Compound & Space group & Case & Theory & Remark & Result \\
\hline
hexagonal ordered Ba1.5Sr1.5BiN & P63/mmc & evaluated at temperature T = 300 K & r²SCAN+rVV10 & - & κL along a 0.85 W/m·K; b-direction phonon thermal conductivity kph 0.85 W/m·K; lattice part of the thermal conductivity along c 1.0 W/m·K \\
cubic N4 Nb1 Ti3 & Pm-3m & evaluated at temperature T = 600 K & DFT-r2SCAN & metallic, and in good metals electrons carry most of the heat; by r2SCAN, their part is 28 W/(m K) at 300 K; the lattice part leaves out scattering by electrons, so may be too high & lattice thermal conductivity (kL) 15 W/m·K; monoisotopic lattice thermal conductivity 15 W/m·K; phonon thermal conductivity for a grain size of 100 nm 9.2 W/m·K; lattice contribution to the thermal diffusivity 3.7 mm²/s; isochoric volumetric heat capacity 3.90 MJ/(m³ K); heat-capacity-weighted anharmonic linewidth (% of frequency) 2.1 \\
tetragonal Bi2 Br1 Nd1 O4 & P4/mmm & evaluated at temperature T = 300 K & DFT-r2SCAN & - & lattice thermal conductivity (kL) 6.2 W/m·K; monoisotopic lattice thermal conductivity 6.2 W/m·K; phonon thermal conductivity for a grain size of 100 nm 4.4 W/m·K; lattice contribution to the thermal diffusivity 3.1 mm²/s; isochoric volumetric heat capacity 1.97 MJ/(m³ K); heat-capacity-weighted anharmonic linewidth (% of frequency) 2.9 \\
N-phase sodium niobate & - & evaluated at temperature T = 600 K & DFT-r2SCAN & - & κL along a 2.3 W/m·K; b-direction phonon thermal conductivity kph 2.3 W/m·K; lattice part of the thermal conductivity along c 2.3 W/m·K \\
trigonal Am1 Li3 Sb2 & P-3m1 & evaluated at temperature T = 300 K & DFT-r2SCAN & metallic, and in good metals electrons carry most of the heat; the lattice part leaves out scattering by electrons, so may be too high & κL along a 4.5 W/m·K; b-direction phonon thermal conductivity kph 4.5 W/m·K; lattice part of the thermal conductivity along c 4.0 W/m·K \\
rhombohedral indium gallium zinc oxide & R3m & evaluated at temperature T = 300 K & DFT-r2SCAN & - & κL along a 25 W/m·K; b-direction phonon thermal conductivity kph 25 W/m·K; lattice part of the thermal conductivity along c 17 W/m·K \\
In2AsP & I-42d & at 300 K & r²SCAN+rVV10 & - & κL along a 35 W/m·K; b-direction phonon thermal conductivity kph 35 W/m·K; lattice part of the thermal conductivity along c 34 W/m·K \\
orthorhombic N2 S1 Sr4 & Cmcm & evaluated at temperature T = 300 K & DFT-r2SCAN & - & κL along a 2.7 W/m·K; b-direction phonon thermal conductivity kph 1.7 W/m·K; lattice part of the thermal conductivity along c 2.0 W/m·K \\
cubic Cl6 Fr2 Tc1 & Fm-3m & evaluated at temperature T = 300 K & r²SCAN+rVV10 & - & lattice thermal conductivity (kL) 1.1 W/m·K; monoisotopic lattice thermal conductivity 1.1 W/m·K; phonon thermal conductivity for a grain size of 100 nm 0.80 W/m·K; lattice contribution to the thermal diffusivity 0.86 mm²/s; isochoric volumetric heat capacity 1.28 MJ/(m³ K); heat-capacity-weighted anharmonic linewidth (% of frequency) 4.2 \\
monoclinic Lu15 O24 Sc1 & C2 & evaluated at temperature T = 300 K & DFT-r2SCAN & - & κL along a 10 W/m·K; b-direction phonon thermal conductivity kph 11 W/m·K; lattice part of the thermal conductivity along c 11 W/m·K \\
monoclinic Mg3 O4 V1 & P2/c & evaluated at temperature T = 300 K & r²SCAN+U & - & lattice thermal conductivity (kL) 23 W/m·K; monoisotopic lattice thermal conductivity 24 W/m·K; phonon thermal conductivity for a grain size of 100 nm 14 W/m·K; lattice contribution to the thermal diffusivity 7.1 mm²/s; isochoric volumetric heat capacity 3.27 MJ/(m³ K); heat-capacity-weighted anharmonic linewidth (% of frequency) 0.66 \\
tetragonal ordered ZnTe0.2Se0.8 & I-4m2 & evaluated at temperature T = 600 K & DFT-r2SCAN & - & κL along a 5.5 W/m·K; b-direction phonon thermal conductivity kph 5.5 W/m·K; lattice part of the thermal conductivity along c 4.0 W/m·K \\
Ba3Er2Cu2PtO10 & C2/m & at 600 K & DFT-r2SCAN & - & κL along a 2.0 W/m·K; b-direction phonon thermal conductivity kph 2.3 W/m·K; lattice part of the thermal conductivity along c 2.1 W/m·K \\
trigonal tungsten sulfoselenide & P-3m1 & evaluated at temperature T = 300 K & r²SCAN+rVV10 & - & κL along a 110 W/m·K; b-direction phonon thermal conductivity kph 110 W/m·K; lattice part of the thermal conductivity along c 1.1 W/m·K \\
monoclinic ordered MgHf0.5Zr0.5N2 & P2/m & evaluated at temperature T = 600 K & DFT-r2SCAN & - & lattice thermal conductivity (kL) 5.7 W/m·K; monoisotopic lattice thermal conductivity 5.8 W/m·K; phonon thermal conductivity for a grain size of 100 nm 4.3 W/m·K; lattice contribution to the thermal diffusivity 1.7 mm²/s; isochoric volumetric heat capacity 3.39 MJ/(m³ K); heat-capacity-weighted anharmonic linewidth (% of frequency) 4.6 \\
tetragonal Nb21 S8 & I4/m & evaluated at temperature T = 300 K & DFT-r2SCAN & metallic, and in good metals electrons carry most of the heat; the lattice part leaves out scattering by electrons, so may be too high & κL along a 5.0 W/m·K; b-direction phonon thermal conductivity kph 5.0 W/m·K; lattice part of the thermal conductivity along c 15 W/m·K \\
LaBS3 & Pna21 & at 600 K & DFT-r2SCAN & - & κL along a 0.64 W/m·K; b-direction phonon thermal conductivity kph 0.90 W/m·K; lattice part of the thermal conductivity along c 1.1 W/m·K \\
ZnGeN2 & P21/c & at 600 K & DFT-r2SCAN & - & κL along a 15 W/m·K; b-direction phonon thermal conductivity kph 17 W/m·K; lattice part of the thermal conductivity along c 19 W/m·K \\
tetragonal Ag1 O8 Te2 Y1 & I-4 & evaluated at temperature T = 600 K & DFT-r2SCAN & - & κL along a 1.5 W/m·K; b-direction phonon thermal conductivity kph 1.5 W/m·K; lattice part of the thermal conductivity along c 1.2 W/m·K \\
MgZr(BO3)2 & R-3 & at 300 K & DFT-r2SCAN & - & lattice thermal conductivity (kL) 9.2 W/m·K; monoisotopic lattice thermal conductivity 9.5 W/m·K; phonon thermal conductivity for a grain size of 100 nm 6.3 W/m·K; lattice contribution to the thermal diffusivity 3.5 mm²/s; isochoric volumetric heat capacity 2.62 MJ/(m³ K); heat-capacity-weighted anharmonic linewidth (% of frequency) 1.2 \\
K3ZrIr2O9 & P63/mmc & at 300 K & DFT-r2SCAN & - & lattice thermal conductivity (kL) 3.8 W/m·K; monoisotopic lattice thermal conductivity 3.9 W/m·K; phonon thermal conductivity for a grain size of 100 nm 2.9 W/m·K; lattice contribution to the thermal diffusivity 1.6 mm²/s; isochoric volumetric heat capacity 2.45 MJ/(m³ K); heat-capacity-weighted anharmonic linewidth (% of frequency) 1.7 \\
monoclinic Mn1 O8 V3 & Cm & evaluated at temperature T = 600 K & r²SCAN+U & - & κL along a 2.5 W/m·K; b-direction phonon thermal conductivity kph 3.2 W/m·K; lattice part of the thermal conductivity along c 2.0 W/m·K \\
rhodonite (manganese metasilicate) & P-1 & evaluated at temperature T = 600 K & r²SCAN+U & - & lattice thermal conductivity (kL) 1.6 W/m·K; monoisotopic lattice thermal conductivity 1.6 W/m·K; phonon thermal conductivity for a grain size of 100 nm 1.5 W/m·K; lattice contribution to the thermal diffusivity 0.51 mm²/s; isochoric volumetric heat capacity 3.13 MJ/(m³ K); heat-capacity-weighted anharmonic linewidth (% of frequency) 6.1 \\
rhombohedral In1 P2 S6 & R3 & evaluated at temperature T = 600 K & r²SCAN+rVV10 & metallic, and in good metals electrons carry most of the heat; the lattice part leaves out scattering by electrons, so may be too high & lattice thermal conductivity (kL) 1.2 W/m·K; monoisotopic lattice thermal conductivity 1.2 W/m·K; phonon thermal conductivity for a grain size of 100 nm 0.99 W/m·K; lattice contribution to the thermal diffusivity 0.71 mm²/s; isochoric volumetric heat capacity 1.75 MJ/(m³ K); heat-capacity-weighted anharmonic linewidth (% of frequency) 5.6 \\